Computed values

With r2SCAN+D3(BJ), we obtain for Cu1 O6 Y3 (#2) (remark: doubtful) a hole eff. mass (directional harmonic avg.) of 1.412 mₑ.
With r2SCAN+U, we obtain for Co4 O12 Ra1 Sr3 (#1) a formation energy from the elements of -1.92 eV per atom.
Calculations on a Te-on-Se antisite in Cd4 Se3 Te1 (#25) (at (0, 0.26, 0.78), Wyckoff 2g, synthesis conditions most conducive to this defect) with r2SCAN+rVV10 with HSE06 band edges yield an E_form at the VBM (q = 0) of 0.01 eV.
Calculations on Ba3 In1 O6 Rh1 (#167) (at T = 600 K) with r2SCAN meta-GGA yield a 50% thermal conductivity accumulation frequency of 60 cm^-1 and a 90% thermal conductivity accumulation frequency of 174 cm^-1.
With r2SCAN+rVV10, we obtain for Ga2 In1 Se4 (#44) an average volume per atom of 26.6 Å3/atom.
With r2SCAN+rVV10, we obtain for a film of F-43m NbRuSb(110) on P-43m Cu3TaS4(110) an ideal work of separation of 1.71 J/m2, a minimum atom–atom distance between film and substrate of 2.39 angstrom and a dipole-induced potential shift at the interface of -1.29 eV.
With r2SCAN meta-GGA, we obtain for O5 Ra4 Rb1 (#12) a Ra 6d projected DOS at the Fermi level (states/eV per Ra atom) of 0.038 and an O 2p projected DOS at the Fermi level (states/eV per O atom) of 0.64.
Calculations on the (100) surface of Ta2WMo8 (C2/m) (15.5 Å film) with rMS-RPBEl yield a theoretical band-gap energy of 0.00 eV.